DFT results

We ran r2SCAN+U+rVV10 on Cs3TlMn2Cl8 [P-3m1] and found that its ΔE_hull is 81 meV/atom, its mass per unit volume is 3.47 g/cm^3 and its SOC-corrected formation energy is -1.816 eV atom⁻¹.
When YbOBr [P4/nmm] (evaluated at temperature T = 300 K) is calculated with r2SCAN+rVV10, the κ-weighted median phonon group velocity for transport along the most conductive direction is 1.8 km/s and the median relaxation time τ of the heat carriers in the direction of maximum thermal conductivity is 5.9 ps.
We ran r2SCAN+rVV10 on CsMg2Cd2P3 [R-3m] and found that its theoretical minimum vertical band gap is 1.133 eV.
We ran HSE06 + SOC on valence-band holes in KYHP3O10 [P-1] (remark: The holes are so heavy that they may hop rather than move in bands, which the calculation assumes) and found that its max. power factor/τ (T = 300 K) is 4.7 ×10¹⁰ W/(m K² s), its max. power factor/τ (T = 600 K) is 4.9 ×10¹⁰ W/(m K² s) and its max. power factor/τ (T = 900 K) is 4.6 ×10¹⁰ W/(m K² s).
We ran r2SCAN on Pd2Ga [Pnma] and found that its average Bader volume of Pd is 16.2 Å³ and its average Bader volume of Ga is 11.5 Å³.
When RbScSe2 [R-3m] is calculated with HSE06, the theoretical energy band gap is 2.29 eV.
When CsTiPo2 [C2/c] is calculated with r2SCAN+rVV10, the net magnetization is 0.00 Bohr magnetons per atom.
We ran r2SCAN on a (010)-oriented Sr2Zn2As3 surface [C2/m] (top layer Sr2Zn2As3, then Sr2Zn2As3) and found that its theoretical band gap at the surface is 0.34 eV.
We ran r2SCAN on MnFe2Pt [I4/mmm] and found that its elastic constant C11 is 233 GPa, its elastic constant C12 is 161 GPa, its elastic constant C13 is 105 GPa, its elastic constant C33 is 241 GPa, its elastic constant C44 is 104 GPa and its elastic constant C66 is 143 GPa.
When RhTe6Br3 [R-3c] is calculated with r2SCAN+rVV10, the rms atomic displacement of rhodium per Cartesian direction at 0 K is 0.035 Å, the rms atomic displacement of tellurium per Cartesian direction at 0 K is 0.040 Å and the rms atomic displacement of bromine per Cartesian direction at 0 K is 0.060 Å.
We ran r2SCAN on Hf2CuIn [I4/mmm] and found that its ε1 at 633 nm is 1.6 and its imaginary part of the relative permittivity at 633 nm is 19.
When amorphous Zr0.6Ta0.4O2.2 in contact with silicon is calculated with r2SCAN (remark: a learned potential made the glass; this method failed its lab check), the ρ (insulator) is 6.097 g/cm^3 and the gate dielectric optical permittivity ε_opt is 4.300.